CuIBr (space group P21/c) was studied in r²SCAN+U+rVV10, where its number of electrons in occupied 3d states per Cu atom equals 9.8, its E_F-referenced center of mass of the occupied Cu 3d partial DOS equals -2.07 eV, its number of electrons in occupied 5p states per I atom equals 5.1, its E_F-referenced center of mass of the occupied I 5p partial DOS equals -2.38 eV, its number of electrons in occupied 4p states per Br atom equals 5.5 and its E_F-referenced center of mass of the occupied Br 4p partial DOS equals -2.83 eV.

Within r2SCAN, BiTlP₂S₆ (space group P2₁) is found to have a number of electrons in occupied 6s states per Tl atom of 2.0, an occupied Tl 6s band centre relative to the VBM of -3.59 eV, a number of electrons in occupied 6p states per Tl atom of 0.8, a number of electrons in occupied 6s states per Bi atom of 2.0, an occupied Bi 6s band centre relative to the VBM of -10.15 eV and a number of electrons in occupied 6p states per Bi atom of 2.1.

Within r2SCAN, Ir₅La₂P₃ (space group Ibam) is found to have a number of electrons in occupied 5d states per La atom of 2.3, an E_F-referenced center of mass of the occupied La 5d partial DOS of -3.17 eV, a number of electrons in occupied 4f states per La atom of 0.2, an E_F-referenced center of mass of the occupied La 4f partial DOS of -2.07 eV, a number of electrons in occupied 5d states per Ir atom of 7.9 and an E_F-referenced center of mass of the occupied Ir 5d partial DOS of -3.21 eV.

Fe2IrGa (space group P4/mmm) was studied in r2SCAN, where its number of electrons in occupied 4p states per Ga atom equals 2.6 and its E_F-referenced center of mass of the occupied Ga 4p partial DOS equals -4.45 eV.

K2MnP2O7 (space group P21/c) was studied in r²SCAN+U, where its number of electrons in occupied 2p states per O atom equals 5.1 and its occupied O 2p band centre relative to the VBM equals -3.52 eV.

Ga₂MoHf (space group Pnma) was studied in r2SCAN, where its number of electrons in occupied 5d states per Hf atom equals 3.1, its E_F-referenced center of mass of the occupied Hf 5d partial DOS equals -2.59 eV, its number of electrons in occupied 4d states per Mo atom equals 5.3, its E_F-referenced center of mass of the occupied Mo 4d partial DOS equals -2.43 eV, its number of electrons in occupied 4s states per Ga atom equals 1.0 and its E_F-referenced center of mass of the occupied Ga 4s partial DOS equals -7.50 eV.

Within r²SCAN+rVV10, AgCs₄Br₂Cl (space group P2/m) is found to have a number of electrons in occupied 5p states per Cs atom of 6.0, an occupied Cs 5p band centre relative to the VBM of -8.63 eV, a number of electrons in occupied 4d states per Ag atom of 10, an occupied Ag 4d band centre relative to the VBM of -2.94 eV, a number of electrons in occupied 4p states per Br atom of 5.8 and an occupied Br 4p band centre relative to the VBM of -2.63 eV.

NiCoTiMg (space group F4̄3m) was studied in r2SCAN, where its number of electrons in occupied 3d states per Ti atom equals 3.1, its E_F-referenced center of mass of the occupied Ti 3d partial DOS equals -2.06 eV, its number of electrons in occupied 3d states per Co atom equals 7.9, its E_F-referenced center of mass of the occupied Co 3d partial DOS equals -2.13 eV, its number of electrons in occupied 3d states per Ni atom equals 8.9 and its E_F-referenced center of mass of the occupied Ni 3d partial DOS equals -2.27 eV.

Ga₂InZn₆ (space group P4/mmm) was studied in r2SCAN, where its number of electrons in occupied 4s states per Ga atom equals 1.4, its E_F-referenced center of mass of the occupied Ga 4s partial DOS equals -6.31 eV, its number of electrons in occupied 4p states per Ga atom equals 2.7 and its E_F-referenced center of mass of the occupied Ga 4p partial DOS equals -3.69 eV.

TiZrB₄ (space group Immm) was studied in r2SCAN, where its number of electrons in occupied 4d states per Zr atom equals 3.0, its E_F-referenced center of mass of the occupied Zr 4d partial DOS equals -4.01 eV, its number of electrons in occupied 3d states per Ti atom equals 2.8, its E_F-referenced center of mass of the occupied Ti 3d partial DOS equals -2.94 eV, its number of electrons in occupied 2p states per B atom equals 2.5 and its E_F-referenced center of mass of the occupied B 2p partial DOS equals -4.98 eV.

Within r²SCAN+rVV10, Ba2AuHfSe5 (space group Cmc21) is found to have a number of electrons in occupied 5p states per Ba atom of 6.0, an E_F-referenced center of mass of the occupied Ba 5p partial DOS of -12.77 eV, a number of electrons in occupied 5d states per Au atom of 9.5, an E_F-referenced center of mass of the occupied Au 5d partial DOS of -3.81 eV, a number of electrons in occupied 5d states per Hf atom of 2.6 and a number of electrons in occupied 4p states per Se atom of 4.9.

Mo₃Hf (space group Immm) was studied in r2SCAN, where its number of electrons in occupied 5d states per Hf atom equals 3.0, its E_F-referenced center of mass of the occupied Hf 5d partial DOS equals -2.17 eV, its number of electrons in occupied 4d states per Mo atom equals 5.2 and its E_F-referenced center of mass of the occupied Mo 4d partial DOS equals -2.23 eV.